Computed values

Within r²SCAN+rVV10, tetragonal Au$_{3}$MgSb$_{4}$Sr$_{2}$ (space group P$\bar{4}$m2, no. 115) is found to have a real permittivity ε′ at 633 nm of 10 and a dielectric loss factor ε″ at 633 nm wavelength of 15.
Within r²SCAN, the (211) surface plane of tetragonal Ga$_{6}$LiTi (space group P4/mmm, no. 123) is found to have an E$_{surf}$ of 0.92 J m⁻².
Within r²SCAN, a statistically disordered mixed crystal of Ir$_{0.75}$Rh$_{0.25}$O$_{2}$ (space group P4$_{2}$/mnm, no. 136) is found to have an average iridium–oxygen nearest-neighbour (NN) separation of 1.97 angstrom and an average rhodium–oxygen nearest-neighbour (NN) separation of 1.99 angstrom.
A F vacancy ($\mathrm{V_{F}}$) in tetragonal FNa$_{5}$O$_{16}$Pr$_{4}$Si$_{4}$ (space group I$\bar{4}$, no. 82) was studied in r²SCAN with HSE06 band edges, where its unpaired-electron count n$_{unp}$ at a net charge of +1 equals 0.00, its unpaired-electron count n$_{unp}$ at a net charge of 0 equals 1 and its unpaired-electron count n$_{unp}$ at a net charge of -1 equals 0.00.
Within G₀W₀@r²SCAN, BiMgTaO6 (space group P42nm) is found to have a computed E$_{g}$^G₀W₀ of 2.89 eV.
Within r²SCAN, NbFe3B2 (space group Cmmm) is found to have a magnetic moment at the Nb site of -0.21 μ_B and a magnetic moment at the B site of -0.04 μ_B.
Within r²SCAN, La2RhAu (space group Amm2) is found to have a lightness in the CIE L*a*b* color space of 77, a CIELAB a* of 2, a CIE 1976 b* coordinate of 3 and a C* (CIELAB color) of 3.
monoclinic AlHf$_{3}$N$_{5}$ (space group Pm, no. 6) was studied in r²SCAN, where its computed VBM–CBM gap equals 0.00 eV.
monoclinic Bi$_{4}$In$_{3}$Mg$_{2}$ (space group C2/m, no. 12) was studied in r²SCAN+rVV10, where its Fermi-level DOS projected onto In 5s orbitals (per eV per In atom) equals 0.12, its Fermi-level DOS projected onto In 5p orbitals (per eV per In atom) equals 0.16, its Fermi-level DOS projected onto Bi 6s orbitals (per eV per Bi atom) equals 0.025 and its Fermi-level DOS projected onto Bi 6p orbitals (per eV per Bi atom) equals 0.42.
The (001) surface plane of tetragonal In$_{5}$LaZn (space group P4/mmm, no. 123) (outermost layer half a layer of Zn, subsurface 2 In) was studied in r²SCAN, where its change in distance of the outermost Zn atoms from the slab midplane on relaxation equals -0.59 angstrom.
Ti$_{3}$AlC$_{2}$ (0001) (P6$_{3}$/mmc) on SrS (100) (Fm$\bar{3}$m) was studied in r²SCAN+rVV10 with HSE06 band edges (remark: this method failed a lab check: a barrier's change between two metals on one substrate), where its electron injection barrier equals 0.0456 eV and its hole injection barrier equals 3.37 eV.
Within r²SCAN, the 197Au Mössbauer effect in cubic AgAuLaY (space group F$\bar{4}$3m, no. 216) is found to have a quadrupole splitting (QS) at the Au site of 0.00 mm/s.
Within r²SCAN (on a learned potential's structures, which DFT didn't relax again where its forces were small, with any size correction from that potential's own relaxations), orthorhombic O$_{6}$Si$_{2}$Ti (space group Pbca, no. 61) is found to have an interstitial Cu migration barrier along the lowest-energy path of 1.53 eV.
Within r²SCAN with HSE06 band edges, NbB/AlGaSb$_{2}$ (110) (remark: this method failed its lab check) is found to have an electron injection barrier of 0.19 eV and a hole injection barrier of 0.66 eV.
Within MACE-MPA-0 (machine-learned potential), monoclinic Mo$_{3}$Ti$_{2}$ (space group C2/m, no. 12) is found to have a formation enthalpy of -0.09 eV per atom.
orthorhombic BeSi$_{3}$V$_{2}$ (space group C222$_{1}$, no. 20) (spin-orbit: if heavy) was studied in r²SCAN with the coupling to phonons, where its electronic heat capacity coefficient calculated with r2SCAN, after any correction for spin-orbit interaction equals 7.62 mJ/(mol K²).
K2HgSnTe4 (space group I-42m) was studied in r²SCAN+rVV10, where its D$_{calc}$ equals 5.58 g/cm^3, its ΔE vs. competing phases equals -24 meV atom⁻¹ and its cohesion energy equals 2.70 eV per atom.
monoclinic PaS$_{5}$Tl$_{5}$ (space group C2/m, no. 12) was studied in r²SCAN+rVV10, where its conduction-band density-of-states effective mass equals 2.3 m0, its N$_{C}$ (300 K) equals 9e+19 cm^-3, its splitting between the lowest and second-lowest conduction bands equals 0.23 eV, its effective mass (holes) equals 1.3 m0, its density-of-states mass m$_{d}$* for holes equals 3.9 m0 and its effective DOS N$_{v}$ (T = 300 K) equals 1.9e+20 cm^-3.
Within r²SCAN+rVV10 shifted to the HSE06 gap, monoclinic ordered Ba$_{0.5}$Sr$_{0.5}$SnSe$_{2}$ (space group P2/m, no. 10) is found to have a long-wavelength refractive index of 2.92, a high-frequency dielectric constant ε$_{∞}$ of 8.50, an index of refraction at 589 nm of 3.38, a birefringence in the long-wavelength limit of 0.090, an optical birefringence at 589 nm of 0.156 and an E$_{onset}$ (direct absorption, α = 1/μm) of 2.06 eV.
FrCuUS3 (space group Cmcm) was studied in r²SCAN+rVV10, where its formation enthalpy equals -1.48 eV per atom.
monolayer PtSTe stacked on monolayer TiNBr was studied in HSE06 with r²SCAN's spin-orbit shift (remark: unreliable, as it has next to no gap), where its computed band gap of TiNBr equals 1.597 eV and its computed band gap of PtSTe equals 1.230 eV.
Within r²SCAN, the (11$\bar{2}$0) surface plane of rhombohedral CoCuNi$_{2}$ (space group R$\bar{3}$m, no. 166) (6.2 Å thick film) is found to have a vacuum work function of 4.43 eV.
monoclinic Cl$_{8}$CsK$_{2}$Zr (space group P2/m, no. 10) was studied in r²SCAN+rVV10, where its total magnetic moment per atom equals 0.00 μB/atom.
Within HSE, monoclinic C$_{3}$H$_{7}$O$_{5}$P (space group P2$_{1}$/c, no. 14) is found to have a computed E$_{g}$ (direct) of 7.03 eV and a computed E$_{gap}$ with SO coupling of 6.91 eV.